Calculated properties

[r²SCAN] SnPdTe [No. 29]: computed band gap = 0.00 eV
[r2SCAN+D3(BJ)] CaV2O5 [Cmcm]: hole mass (harmonic mean over directions) = 5.635 m_e, largest spin moment on one atom = 0.775 μB
[r2SCAN with spin–orbit coupling] Ag5PTe2S4 [No. 38] (remark: The undoped crystal's own electrons and holes change the coefficient by 10 μV/K or more up to 10²⁰ per cm³ at 300 K, up to 10²¹ at 600 K and up to 10²¹ at 900 K, and the second set's often at heavier doping and lower temperature too. Those values, of which some even have their sign reversed, hang on the overlap, and on giving electrons and holes the same relaxation time. r2SCAN can close a real gap. HSE06 gives these bands a gap of 0.16 eV): undoped Seebeck coefficient with scattering by density of states (300 K) = -95 μV/K, undoped Seebeck coefficient with scattering by density of states (600 K) = -115 μV/K, undoped Seebeck coefficient with scattering by density of states (900 K) = -114 μV/K
[r2SCAN+rVV10] La2BaTe4 [No. 63] (remark: has imaginary modes): most imaginary phonon frequency = -11 cm-1, highest phonon frequency = 176 cm-1, highest longitudinal phonon frequency at gamma = 176 cm-1
[r²SCAN] Ga2NiSm [No. 65]: mean Bader basin volume (Sm) = 19.1 Å³, mean Bader basin volume (Ni) = 15.7 Å³, mean Bader basin volume (Ga) = 19.4 Å³
[r²SCAN] GaCr3HfSe8 [R3m], (01-12) surface, ending in 2 Se over CrSe2, from the bulk band edges: surface electron affinity = 5.01 eV
[r²SCAN] Bi3B7O12 [P-1]: electrons per atom (filled shells, O 2p) = 4.8, band centre from the valence band top (filled shells, O 2p) = -5.75 eV
[r²SCAN] CrAuAl2 [P4/mmm]: bulk modulus = 123 GPa
[r²SCAN] Na2OsO4 [P-62m], (21-30) surface, ending in O over NaO (out of NaO2), O, Na, Os (out of NaOs) and O, from the bulk band edges: surface electron affinity = 3.75 eV
[r2SCAN+U+rVV10] VK6Br8 [No. 225]: magnetic moment = 0.20 μB/atom
[r²SCAN] Al3Ag3Mg [No. 148]: field gradient Vzz (Al) = -2.64 ×10²¹ V/m², field gradient's asymmetry (Al) = 0.43, quadrupole coupling size (Al) = 9.34 MHz, highest NQR line (Al) = 2.71 MHz
[r²SCAN] RhCrTi2 [No. 123]: colour CIELAB (L*) = 79, colour CIELAB (a*) = 2, colour CIELAB (b*) = 0.00, colour CIELAB (C*) = 2
[r2SCAN+rVV10] SnPbTe2 [No. 166], at 300 K: cubic forces at classical thermal displacements percent of harmonic = 27, four phonon percent of heat carrying phonons scattering = 19, tunnelling percent of conductivity = 21
[r²SCAN] MoScBiO6(0001) [No. 163], top layer a half-occupied layer of Bi, then 3 O, from the bulk band edges: surface ionization energy = 4.96 eV
[r²SCAN] Ca3Ge2Si2 [Immm]: permittivity at 633 nm (ε1) = 4.2, permittivity at 633 nm (ε2) = 6.0
[r2SCAN+rVV10 shifted to the HSE06 gap] BiPr3Cs4S8 [No. 166]: refractive index at 589 nm (across c) = 2.47, refractive index at 589 nm (along c) = 2.32
[r²SCAN] Ti6MoIr5 [Cmmm]: states at the Fermi level per eV per atom of its element (Ti 3d) = 0.76, states at the Fermi level per eV per atom of its element (Mo 4d) = 0.15, states at the Fermi level per eV per atom of its element (Ir 5d) = 0.40
[r²SCAN] scheelite-type W2BiNaO8 [No. 82]: energy above hull = 0.0 meV/atom, cohesive energy = 5.66 eV/atom, density = 7.61 g/cm³, formation energy with spin-orbit coupling = -2.105 eV/atom
[r²SCAN] inverse Heusler GaRhMn2: states at the Fermi level per eV per atom of its element (Mn 3d) = 0.52, states at the Fermi level per eV per atom of its element (Rh 4d) = 0.50, states at the Fermi level per eV per atom of its element (Ga 4s) = 0.040, states at the Fermi level per eV per atom of its element (Ga 4p) = 0.37
[r²SCAN] Rh8Sr3B6 [No. 69]: phonon energy below which half of the resistivity at 77 K lies = 16 meV
[r²SCAN] Rh6VTi [No. 123]: elastic constant (C11) = 415 GPa, elastic constant (C12) = 192 GPa, elastic constant (C13) = 190 GPa, elastic constant (C33) = 415 GPa, elastic constant (C44) = 197 GPa, elastic constant (C66) = 199 GPa
[r²SCAN] ThRuAlH2 [P63/mmc]: formation energy = -0.56 eV/atom
[r²SCAN] TaPd9Sb2 [P4/mmm]: plasma frequency = 3.19 eV, rms Fermi velocity = 2.96 ×10⁵ m/s, resistivity times mean free path = 16.0 ×10⁻¹⁶ Ω m², lowest plasma frequency = 2.46 eV, highest plasma frequency = 3.50 eV, resistivity times mean free path along best axis = 13.5 ×10⁻¹⁶ Ω m²
[a dielectric-dependent hybrid with spin–orbit coupling] BiScO3/SrHf0.5Sn0.5O3 on BiScO3(001) (remark: this method failed a lab check: barrier for electrons): electron barrier from the first layer into the second = 1.973 eV
[r²SCAN] In7Pd5Ca [No. 44]: mean Bader basin volume (Ca) = 14.6 Å³, mean Bader basin volume (Pd) = 19.9 Å³, mean Bader basin volume (In) = 20.6 Å³
[r²SCAN] AlAuNbTi [No. 47] (remark: metallic, and in good metals electrons carry most of the heat): bulk over shear modulus = 3.07, longitudinal sound speed = 4.91 km/s, transverse sound speed = 2.34 km/s, mean sound speed = 2.63 km/s, Debye temperature = 307 K, minimum lattice thermal conductivity = 0.82 W/(m K)
[r²SCAN] Cu2NiTa [No. 59]: electrons per atom (filled shells, Ta 5d) = 4.2, band centre from the Fermi level (filled shells, Ta 5d) = -3.07 eV, electrons per atom (filled shells, Ni 3d) = 8.8, band centre from the Fermi level (filled shells, Ni 3d) = -2.37 eV, electrons per atom (filled shells, Cu 3d) = 9.6, band centre from the Fermi level (filled shells, Cu 3d) = -3.64 eV
[r2SCAN+rVV10] C14H10Br2Cu2N4 [No. 15]: electron effective mass = 16.00 m_e
[PBE+U] FeAl2O4 [Fd-3m]: formation energy = -2.82 eV/atom [observed: formation enthalpy = -1950.5 kJ/mol, or -2.8879 eV/atom (hercynite, 298 K)]
[r²SCAN] Sc2Be3Sr2B2O11 [No. 119]: density = 3.94 g/cm³, energy above competing phases = 170 meV/atom, cohesive energy = 6.38 eV/atom
[r2SCAN shifted to the HSE06 gap] ZrCuLiSe3 [No. 11]: refractive index at 589 nm (at 38° from c) = 3.06, refractive index at 589 nm (along b) = 3.65, refractive index at 589 nm (at 52° from a) = 3.66
[r2SCAN+rVV10 with HSE06 band edges] YTaO4(001) (P2/c)/Ta3N5(110) (Cmcm) interface: valence offset (film less substrate) = -2.99 eV, conduction offset (film less substrate) = 0.405 eV